Calculated properties

With PBE, we obtain for SmOCl (space group P4/nmm) a mass per unit volume of 6.13 g/cm³ and an energy above the lowest-energy combination of other phases of -130 meV per atom.

With r2SCAN+rVV10, we obtain for Nb2CS2 (space group #166) a mass per unit volume of 5.44 g/cm³, an atomisation energy per atom of 6.53 eV atom⁻¹ and an electronic density of states at the Fermi level N(E_F) of 0.31 per eV per atom.

Calculations on Pb3InSrCs3 (space group #36) with r2SCAN yield a mass per unit volume of 5.28 g/cm³, an energy above the lowest-energy combination of other phases of 40 meV per atom and an atomisation energy per atom of 2.26 eV atom⁻¹.

Calculations on SrZnO2 (space group Pnma) with r2SCAN yield a mass per unit volume of 5.59 g/cm³ and an atomisation energy per atom of 4.56 eV atom⁻¹.

With r2SCAN+U, we obtain for Fe2NiF6 (space group #65) a mass per unit volume of 4.42 g/cm³ and an energy above the lowest-energy combination of other phases of 5 meV per atom.

Calculations on PN2H (space group R3) with r2SCAN+rVV10 yield a mass per unit volume of 2.49 g/cm³, an energy above the lowest-energy combination of other phases of 14 meV per atom and an atomisation energy per atom of 4.38 eV atom⁻¹.

With r2SCAN+U, we obtain for Fe3Ni2F10 (space group #12) a mass per unit volume of 4.54 g/cm³ and an energy above the lowest-energy combination of other phases of 44 meV per atom.

With PBE, we obtain for MnGe (space group P213) a mass per unit volume of 7.87 g/cm³, an energy above the lowest-energy combination of other phases of 22 meV per atom, an atomisation energy per atom of 3.91 eV atom⁻¹ and an electronic density of states at the Fermi level N(E_F) of 0.37 per eV per atom.

With PBE, we obtain for ReK2F6 (space group #225) a mass per unit volume of 3.92 g/cm³, an energy above the lowest-energy combination of other phases of 22 meV per atom and an atomisation energy per atom of 4.31 eV atom⁻¹.

Calculations on Na2BeH4 (space group P21/m) with r2SCAN yield a mass per unit volume of 1.20 g/cm³, an energy above the lowest-energy combination of other phases of 6 meV per atom and an atomisation energy per atom of 2.49 eV atom⁻¹.

Calculations on orthorhombic CaH2 with PBE yield a mass per unit volume of 1.96 g/cm³, an energy above the lowest-energy combination of other phases of -564 meV per atom and an atomisation energy per atom of 2.71 eV atom⁻¹. Experiment gives it a density of 1.902 g/cm³ (298 K) and a cohesive energy of 2.75 eV per atom.

Calculations on RaMn2Bi2 (space group Pnma) with r2SCAN yield a mass per unit volume of 7.82 g/cm³, an energy above the lowest-energy combination of other phases of 57 meV per atom and an atomisation energy per atom of 2.95 eV atom⁻¹.

Calculations on Ni3Zn2SbO8 (space group #166) with r2SCAN yield a mass per unit volume of 6.20 g/cm³, an energy above the lowest-energy combination of other phases of -32 meV per atom, an atomisation energy per atom of 4.45 eV atom⁻¹ and an electronic density of states at the Fermi level N(E_F) of 0.20 per eV per atom.

Calculations on rhombohedral Fe17Y2 with r2SCAN yield a mass per unit volume of 7.16 g/cm³, an energy above the lowest-energy combination of other phases of 11 meV per atom, an atomisation energy per atom of 4.61 eV atom⁻¹ and an electronic density of states at the Fermi level N(E_F) of 0.49 per eV per atom. Measurements on Fe17Y2 (Th2Ni17 type, P63/mmc) find a density of 7.266 g/cm³ (X-ray density).

Calculations on Be3Cs2TeS3 (space group #9) with r2SCAN+rVV10 yield a mass per unit volume of 4.02 g/cm³, an energy above the lowest-energy combination of other phases of 87 meV per atom and an atomisation energy per atom of 3.93 eV atom⁻¹.

With r2SCAN+rVV10, we obtain for Cs2GeBrCl3 (space group Imm2) a mass per unit volume of 3.54 g/cm³, an energy above the lowest-energy combination of other phases of 34 meV per atom and an atomisation energy per atom of 3.27 eV atom⁻¹.

Calculations on AlLiRb2H6 (space group #166) with r2SCAN+rVV10 yield a mass per unit volume of 2.66 g/cm³, an energy above the lowest-energy combination of other phases of -22 meV per atom and an atomisation energy per atom of 2.48 eV atom⁻¹.

With rev-vdW-DF2, we obtain for Ti3Sr4GeO12 (space group #229) a mass per unit volume of 5.35 g/cm³.

Calculations on PdNi2B (space group #62) (non-spin-polarized) with r2SCAN yield a mass per unit volume of 9.49 g/cm³, an atomisation energy per atom of 5.11 eV atom⁻¹ and an electronic density of states at the Fermi level N(E_F) of 0.576 per eV per atom.

With r2SCAN+rVV10, we obtain for NiGa2Se4 (space group I4/m) a mass per unit volume of 5.38 g/cm³ and an atomisation energy per atom of 3.63 eV atom⁻¹.

Calculations on HgAgS (space group #63) with PBEsol yield a mass per unit volume of 7.816 g/cm³, an avg. NN distance r_NN of 2.496 Å, a unit-cell edge length a of 4.525 Å, a unit-cell parameter b of 8.945 Å, a lattice parameter c of 7.150 Å and an average Hg-site bond length (3 nearest neighbors) of 2.817 Å.

Calculations on PdKH4 (space group #65) with r2SCAN+rVV10 yield a mass per unit volume of 3.63 g/cm³, an energy above the lowest-energy combination of other phases of 107 meV per atom, an atomisation energy per atom of 2.59 eV atom⁻¹ and an electronic density of states at the Fermi level N(E_F) of 0.06 per eV per atom.

With r2SCAN+U, we obtain for Fe17Ca6O32 (space group #8) a mass per unit volume of 4.22 g/cm³ and an energy above the lowest-energy combination of other phases of 79 meV per atom.

With PBE, we obtain for In6Ge2OsO8 (space group #225) a mass per unit volume of 7.04 g/cm³, an atomisation energy per atom of 4.35 eV atom⁻¹ and an electronic density of states at the Fermi level N(E_F) of 0.04 per eV per atom.

With r2SCAN, we obtain for NaBH4 (space group #186) a mass per unit volume of 1.06 g/cm³, an energy above the lowest-energy combination of other phases of 13 meV per atom and an atomisation energy per atom of 3.14 eV atom⁻¹. When NaBH4 (Fm-3m) is measured, the density is 1.07 g/cm³.

Calculations on KTeF5 (space group #57) with r2SCAN yield a mass per unit volume of 3.58 g/cm³, an energy above the lowest-energy combination of other phases of -42 meV per atom and an atomisation energy per atom of 3.65 eV atom⁻¹. Experimentally, it has a density of 3.54 g/cm³ (single crystal, X-ray density, single-crystal X-ray diffraction).

Calculations on TlAs4O6I (space group #191) with r2SCAN+rVV10 yield a mass per unit volume of 5.46 g/cm³, an energy above the lowest-energy combination of other phases of -3 meV per atom and an atomisation energy per atom of 3.97 eV atom⁻¹.

With r2SCAN, we obtain for RuLu2NaO6 (space group #14) a mass per unit volume of 8.00 g/cm³, an energy above the lowest-energy combination of other phases of 25 meV per atom and an atomisation energy per atom of 5.92 eV atom⁻¹.

Calculations on Ba5Te4I4Cl2 (space group #85) with r2SCAN+rVV10 yield a mass per unit volume of 5.20 g/cm³ and an atomisation energy per atom of 3.93 eV atom⁻¹.

Calculations on AgKO2 (space group #12) with r2SCAN+rVV10 yield a mass per unit volume of 4.78 g/cm³, an energy above the lowest-energy combination of other phases of 11 meV per atom and an atomisation energy per atom of 3.26 eV atom⁻¹.

With PBEsol, we obtain for fcc Zr a mass per unit volume of 6.809 g/cm³, an avg. NN distance r_NN of 3.157 Å, a unit-cell edge length a of 4.465 Å and an average Zr-site bond length (12 nearest neighbors) of 3.157 Å. As measured, Zr (α, P63/mmc) has a density of 6.5 g/cm³.

Calculations on AlBaLi4 (space group #166) with PBEsol yield a mass per unit volume of 2.12 g/cm³ and an electronic density of states at the Fermi level N(E_F) of 0.49 per eV per atom.